Within r2SCAN, ZnRh2Ba [Pmmn] is found to have a volume of 23.7 Å³ per atom. Rb4TeSSe4 [Cm] was studied in r2SCAN, where its Te–neighbour distance averaged over the 2 closest atoms equals 2.563 Å and its S–neighbour distance averaged over the 2 closest atoms equals 2.254 Å. a (112)-oriented RhTiSi surface [Pnma] was studied in r2SCAN, where its specific surface energy equals 2.12 J m⁻². Within r2SCAN, Mg2Ni3Ir [P63/mmc] is found to have an interband part of Im ε(ω) at a photon energy of 3 eV of 14 and an interband part of Im ε(ω) at a photon energy of 5 eV of 7.2. Within r2SCAN+rVV10, Sc2NaKCl8 [P2/m] is found to have a K 3p orbital occupancy per atom of 6.0, a normalized first moment of the occupied K 3p projected density of states about the VBM of -10.83 eV, a Sc 3d orbital occupancy per atom of 1.5, a Cl 3p orbital occupancy per atom of 5.5 and a normalized first moment of the occupied Cl 3p projected density of states about the VBM of -1.38 eV. Ga3RuSc3Ge2 [P-62m] was studied in r2SCAN, where its absolute value of eQV_zz/h at the ruthenium nucleus equals 31.0 MHz, its Ru NQR frequency ν_NQR (highest line) equals 9.31 MHz, its electric field gradient (EFG) V_zz at gallium nuclei equals -10.9 ×10²¹ V/m², its asymmetry parameter η of the Ga EFG tensor equals 0.35, its absolute value of eQV_zz/h at the gallium nucleus equals 45.1 MHz and its Ga NQR frequency ν_NQR (highest line) equals 23.0 MHz. Within r2SCAN+rVV10, LaRbSe2 [R-3m] is found to have a square root of the per-axis mean-square displacement (MSD) of Rb at 0 K of 0.052 Å, a square root of the per-axis mean-square displacement (MSD) of La at 0 K of 0.037 Å and a square root of the per-axis mean-square displacement (MSD) of Se at 0 K of 0.045 Å. Within r2SCAN + SOC, electrons in SrBiSbO6 [P-31c] is found to have a thermopower S with 1e+18 carriers/cm³ at 900 K of -555 uV/K, a thermopower S with 1e+19 carriers/cm³ at 900 K of -358 uV/K, a thermopower S with 1e+20 carriers/cm³ at 900 K of -175 uV/K and a thermopower S with 1e+21 carriers/cm³ at 900 K of -52 uV/K. Pa2SrCs2O7 [I4/mmm] was studied in HSE06, where its calculated VBM–CBM gap equals 5.06 eV. As measured, NbLiO3 (R3c) has a smallest direct gap of 4.3 eV (single crystal, 298 K, direct transition). As measured, NbLiO3 (trigonal, R3c) has a band gap of 4.2 eV (single crystal). Within HSE06, paraelectric NbLiO3 is found to have a calculated lowest direct bandgap of 4.05 eV and a calculated band gap with SOC of 3.94 eV. Within r2SCAN, GaCo3Zr3 [Cmcm] is found to have a magnetic moment per atom of 0.00 μB per atom. HfCd6O8 [Fm-3m] (lattice parameters set to Ca6HfO8 values) was studied in r2SCAN+D3(BJ), where its lowest zone-center optical phonon frequency (negative if imaginary) equals 51.84 1/cm and its optical birefringence (extraordinary minus ordinary) equals 0.000. Within r2SCAN, Sn2Zr5Si2 [Cmce] is found to have a Bader volume averaged over Zr sites of 16.2 Å³, a Bader volume averaged over Sn sites of 31.3 Å³ and a Bader volume averaged over Si sites of 22.6 Å³. Within r2SCAN+SOC, Ti2NbGeSi5 [C2] is found to have a DOS within ~0.2 eV of E_F of 0.289 states/eV per atom. Within r2SCAN+rVV10, melt-quenched amorphous Si–N–H (70 at.% Si, 22 at.% N and 8 at.% H, ρ = 2.144 g/cm³) (remark: a learned potential made the glass) is found to have a harmonic vibrational heat capacity per unit mass at 500 K of 0.923 J/g·K and a harmonic vibrational heat capacity per unit mass at 600 K of 0.963 J/g·K. the cubic BaSnO3 (100)/cubic GaAs (100) heterojunction, fit 2 was studied in r2SCAN+rVV10 with HSE06 band edges, where its VBO (BaSnO3 − GaAs) equals -1.84 eV and its CBO (BaSnO3 − GaAs) equals -0.565 eV. MgSrH4 [Cmc21] was studied in r2SCAN, where its electron effective mass equals 0.94 m0. Within r2SCAN and r2SCAN+rVV10, SnZnAg2TeS3 [Cm] is found to have an electronic part of the relative permittivity (ε_el) of 8.03, a lattice contribution to the static dielectric constant of 2.87, an index of refraction of 2.83, a birefringence of 0.050, an optical reflectivity at photon energies below E_g of 0.229 and an electronic polarizability volume of 32.7 Å³ per formula unit. Within r2SCAN+rVV10, CdTbRbTe3 [Cmcm] is found to have a highest phonon frequency ω_max of 173 1/cm, a frequency of the highest longitudinal optical (LO) mode at the Γ point of 173 1/cm, an average phonon frequency ⟨ω⟩ of 91 1/cm, a Debye temperature θ_D from the average phonon frequency of 174 K, a width of the largest phonon bandgap of 0 1/cm and a zero-point energy correction of 16.9 meV per atom. Within r2SCAN+rVV10, a (11-20)-oriented NiSrSi2 surface [R3m] (9.7 Å thick layer) is found to have a WF of 3.38 eV. Within r2SCAN, a Ni-on-Fe substitution (Ni_Fe) in FeW2B2 [P4/mbm] (site fraction 1/6) is found to have a cell length a of 5.750 Å, a c-axis length of 3.157 Å, an avg. dopant–NN distance (4 neighbors) of 2.310 Å and a relative variation of the volume per atom of -0.120 %. Within r2SCAN with HSE06 band edges, a vacancy on the Ge sublattice (V_Ge) in AuGeAs [C2] (remark: further charges may be stable) is found to have a transition level ε(0/1-) measured from the VBM of 0.40 eV and a transition level ε(0/1-) measured down from the CBM of 0.05 eV. Within HSE06 + SOC, n-type carriers in Ta3S2 [Aem2] is found to have a peak relaxation-time-normalized power factor at 300 K of 5.1 ×10¹⁰ W/(m K² s), a peak relaxation-time-normalized power factor at 600 K of 5.8 ×10¹⁰ W/(m K² s) and a peak relaxation-time-normalized power factor at 900 K of 6.2 ×10¹⁰ W/(m K² s). FeLa2CaO6 [P-1] was studied in r2SCAN+U shifted to the HSE06 gap, where its direct absorption onset at α = 1 μm⁻¹ equals 3.40 eV, its calculated energy difference ΔE (absorption onset minus band gap) equals 0.15 eV, its direct absorption onset at α = 10 μm⁻¹ equals 4.06 eV, its α at 589 nm (direct transitions only) equals 0.00 per μm and its ideal PCE at 0.5 μm absorber thickness (direct transitions only) equals 1.6 %. InAgCoLa2 [P4/mmm] was studied in r2SCAN, where its intensity reflection coefficient at 450 nm equals 49 %, its intensity reflection coefficient at 550 nm equals 46 %, its intensity reflection coefficient at 633 nm equals 55 % and its intensity reflection coefficient at 650 nm equals 56 %. K4HClBr2 [P2/m] (+0.75% isotropic strain within the (001) plane) was studied in r2SCAN, where its lowest zone-center optical phonon frequency (negative if imaginary) equals 47.13 1/cm, its mean clamped-ion dielectric constant equals 2.423 and its n_avg (long-wavelength limit, mean over directions) equals 1.557. Fe2Sr3O4Cl2 [I4/mmm] was studied in HSE06, where its calculated VBM–CBM gap equals 3.42 eV. Within r2SCAN+rVV10 with HSE06 band edges, the rhombohedral GeSb2Te4 (0001)/orthorhombic PdP2O6 (210) heterojunction is found to have a VBO (GeSb2Te4 − PdP2O6) of 2.02 eV and a CBO (GeSb2Te4 − PdP2O6) of -1.71 eV. Within r2SCAN+rVV10, Fr2NaEuI6 [Fm-3m] is found to have a saturation magnetization of 0.15 T and a spin polarization P at the Fermi energy of 78 %. Within PBEsol, Zn2SeTe [P3m1] (at 1 GPa) is found to have a lowest zone-center optical phonon frequency (negative if imaginary) of 27.31 1/cm. TlCs2F5 [C2/m] was studied in r2SCAN, where its electron effective mass along the b axis equals 0.64 m0, its effective electron mass at 3° to the a* axis equals 0.97 m0 and its effective electron mass at 3° to the c direction equals 1.1 m0. Ca3Pd2Ge2 [Pbcm] was studied in r2SCAN, where its electric field gradient (EFG) V_zz at palladium nuclei equals 15.4 ×10²¹ V/m², its asymmetry parameter η of the Pd EFG tensor equals 0.42, its absolute value of eQV_zz/h at the palladium nucleus equals 245 MHz and its Pd NQR frequency ν_NQR (highest line) equals 71.3 MHz.